Compound	Symmetry	System	Theory	Remark	Result
TaRu₃	Pm3̄m	-	PBEsol with spin–orbit coupling	-	room-temperature resistivity 13.0 μΩ cm
O-Te glass (33.3 at.% Te, balance O)	-	substitutional Cl impurity at the O site (ClO), averaged over sites	HSE06	this method missed its lab check; a learned potential made the glass; only 2 of 6 sites gave a value	vertical charge transition level above the VBM, charge -1 to 0 0.72 eV; vertical (Franck–Condon) -1 → 0 transition level below the CBM 3.23 eV
CeP₂Se₆	P4₂/m	-	HSE06	-	calculated band gap 1.41 eV
BaCoAl₆	P4/mmm	-	r2SCAN	-	Ba 5d partial density of states at the Fermi level per eV per Ba atom 0.42; Co 3d partial density of states at the Fermi level per eV per Co atom 0.94; Al 3p partial density of states at the Fermi level per eV per Al atom 0.31
Tl4SI2	Pbam	(210) surface	r²SCAN+rVV10	perhaps lowered by a distortion	specific surface energy 0.25 J m⁻²
Sr₃Sb₂O	Pbam	-	r²SCAN+rVV10	-	shortest Sr–O bond length 2.38 Å; shortest Sb–Sb bond length 2.85 Å
Hf₀.₃₉Zr₀.₃₆La₀.₂₅O₁.₈₈ glass	-	-	r²SCAN+rVV10	a learned potential made the glass	constant-volume specific heat (harmonic approximation, 500 K) 0.389 J g⁻¹ K⁻¹; constant-volume specific heat (harmonic approximation, 600 K) 0.400 J g⁻¹ K⁻¹
K₃Ba₂OsO₆	C2/m	-	r2SCAN	-	average volume per atom 17.7 Å³/atom
SrSb₂O₄	C2/m	-	r²SCAN+rVV10	-	main component Vzz of the EFG tensor at Sr 5.34 ×10²¹ V/m²; electric field gradient asymmetry η at the strontium nucleus 0.33; absolute value of the nuclear quadrupole coupling constant of strontium 39.4 MHz; highest-frequency Sr NQR line 6.50 MHz
CaSeO4	I41/a	S on O's site	r²SCAN with HSE06 band edges	-	number of unpaired electrons per defect of charge +4 0.00; number of unpaired electrons per defect of charge +3 1; number of unpaired electrons per defect of charge +2 0.00; number of unpaired electrons per defect of charge +1 1; number of unpaired electrons per defect of charge 0 0.00
CdIn₄C₄H₁₀F₁₂	R3m	-	r2SCAN	-	modulus of rigidity (G) 21 GPa; Young's modulus 57 GPa
Ba₂NbS₄	I4/mmm	-	r²SCAN+rVV10	-	net spin moment 0.00 μ_B/atom